* Sn$_2$SiGeO$_8$ (C2, #5), neutral O vacancy (VO) (site 3 of 4), 24-atom supercell, elemental reference states: r2SCAN meta-GGA ΔE$_f$ 3.7 eV
* Mn$_2$Sr$_2$O$_5$ (Pbam, #55), at a temperature of 300 K: r²SCAN+U frequency at which the normalised accumulated lattice thermal conductivity for 100 nm crystallites reaches 50% 97 1/cm, frequency at which the normalised accumulated lattice thermal conductivity for 100 nm crystallites reaches 90% 284 1/cm
* ZnCu$_2$SiTe$_2$Se$_2$ (Fmm2, #42): r2SCAN meta-GGA computed lowest direct bandgap including spin-orbit interaction 0.42 eV
* V$_2$Co$_2$O$_7$ (Fdd2, #43): HSE06 hybrid DFT mean altermagnetic spin-splitting energy calculated with the HSE06 hybrid functional 0.056 eV
* MnNi$_2$Ge (Cmcm, #63): r2SCAN meta-GGA bulk resistivity times mean free path along the axis where the product is largest 22.3 ×10⁻¹⁶ Ω m², transport spin polarization P$_t$ 53 %
* BaAuSn2Ge (I4mm): SevenNet-l3i5 (machine-learned potential) formation energy -0.5 eV/atom
* CsC$_4$O$_3$SF$_9$ (P2$_1$, #4): HSE06 hybrid DFT optical permittivity ε$_{opt}$ 2.02, refractive index (RI) 1.42, birefringence magnitude 0.011, sub-gap reflectivity R 0.030, electronic part of the polarisability (α$_{el}$) 15.3 Å³ per formula unit
* VNiGa (P-62m): r2SCAN meta-GGA bulk resistivity times mean free path along the axis where the product is largest 22.4 ×10⁻¹⁶ Ω m²
* CaMnSbO6 (P-31c), at 300 K: r²SCAN+U (remark: metallic, and in good metals electrons carry most of the heat; the lattice part leaves out scattering by electrons, so may be too high) a-axis lattice thermal conductivity 6.2 W/m-K, lattice thermal conductivity along the b axis 6.2 W/m-K, phonon thermal conductivity parallel to c 2.5 W/m-K
* GaZn$_2$Co (Pmmn, #59): r2SCAN meta-GGA bulk resistivity times mean free path along the axis where the product is largest 20.7 ×10⁻¹⁶ Ω m²
* TiW$_3$ (Pmm2, #25): r2SCAN meta-GGA electrical resistivity at 300 K 63 uOhm cm
* R-3c Ti2O3(01-12) on I41/amd YSi2(103): r²SCAN+rVV10 interfacial work of separation 1.14 J/m2, minimum atom–atom distance between film and substrate 1.75 Å, work function difference (Ti$_2$O$_3$ minus YSi$_2$) -1.25 eV
* Sn$_2$PdSr$_2$O$_8$ (C2/m, #12): r2SCAN meta-GGA formation energy -2.0 eV/atom
* PtCo$_2$Nb (P4/mmm, #123): DFT (PBEsol) C12 199.1 GPa, C13 190.5 GPa, C33 383.4 GPa, C44 183.1 GPa, maximum site-projected spin moment 0.451 Bohr magnetons, Poisson's ratio (Hill) 0.266
* RuAc$_2$LiO$_6$ (P2$_1$/c, #14): r2SCAN meta-GGA maximum spin moment within an atomic sphere 1.55 Bohr magnetons, stabilization energy of the best altermagnetic state over the best competing magnetic state -2.2 meV per magnetic atom
* YLa$_2$Se$_4$ (Cmcm, #63): r²SCAN+rVV10 principal component of the electric field gradient at the lanthanum site -3.34 ×10²¹ V/m², η of the EFG at La 0.53, abs(C$_Q$) for La 16.7 MHz, highest pure quadrupole resonance frequency of lanthanum 3.46 MHz, principal component of the electric field gradient at the yttrium site 7.92 ×10²¹ V/m², η of the EFG at Y 0.94